Simulation summary

When AlN (space group R3m) (temperature: 300 K) is calculated with r²SCAN, the lattice thermal conductivity (κl) along [100] is 250 W/m-K, the κL,b is 250 W/m-K and the κL along c is 190 W/m-K. Measurements on AlN (P63mc) find a thermal conductivity of 260 W/(m K) (ceramic, >99.8% purity). Measurements on AlN (phase not stated) find a thermal conductivity of 180 W/(m K) (ceramic, sintered with 8% Y2O3, yttrium aluminate second phase). We ran r2SCAN+DMFT at 600 K with a fixed double counting, paramagnetic on Co2B (space group I4/mcm) (double counting: fixed, kelvin: 600) and found that its band gap of the paramagnetic state from DMFT is 0.0 eV. When Co2B (I4/mcm) is measured, the band gap is 0 eV (a metal, no gap). When Ta2Ni3S8 (space group Pbam) (temperature: 300 K) is calculated with r²SCAN, the median mean free path of heat-carrying phonons is 110 nm, the median vg (heat carriers) is 2.4 km s⁻¹ and the median relaxation time of heat-carrying phonons is 38 ps. When ScVP (space group Pnma) is calculated with r²SCAN, the bulk modulus B0 is 137 GPa.